Formula, Symmetry, Theory, Result
hexagonal CrTe2, P63/mmc, r²SCAN+rVV10, E_above_hull 170 meV/atom; cohesive energy E_c 3.13 eV/atom; DOS at E_F 0.42 per eV per atom; bare linear specific-heat coefficient γ_b 2.97 mJ/(mol K²); crystal density 6.60 g/cm3; formation energy per atom including spin-orbit coupling -0.211 eV/atom
orthorhombic PtRhY, Imma, r²SCAN, E_above_hull 11 meV/atom; cohesive energy E_c 6.07 eV/atom; DOS at E_F 0.77 per eV per atom; bare linear specific-heat coefficient γ_b 5.46 mJ/(mol K²); crystal density 11.84 g/cm3; formation energy per atom including spin-orbit coupling -0.985 eV/atom
tetragonal ZnIrTi4, P4/mmm, r²SCAN, E_above_hull 19 meV/atom; cohesive energy E_c 5.03 eV/atom; DOS at E_F 0.62 per eV per atom; bare linear specific-heat coefficient γ_b 8.82 mJ/(mol K²); crystal density 7.92 g/cm3; formation energy per atom including spin-orbit coupling -0.477 eV/atom
tetragonal Ti3Ba3O8, P4/mmm, "a learned potential, harmonic, at constant volume, without any electrons' part, on a structure that the potential relaxed and DFT didn't", MLIP harmonic C_V(298 K) 287 J/(mol K)